According to GGA-PBEsol, Sb substituting for Ti in ZrTi2N4 (space group Cmcm) (25% Sb) has a density of states within about 0.4 eV of the Fermi level of 0.148 states/eV per atom.